| compound | symmetry | method | result |
|---|---|---|---|
| TaAl2 | P6/mmm, hexagonal | RPBE | cell volume V 49.63 Å³; number of formula units Z 1 |
| ZnMg2P2 | P3m1, trigonal | r2SCAN | unit-cell volume 91.15 Å³; number of formula units Z 1; volume per atom 18.23 Å³ |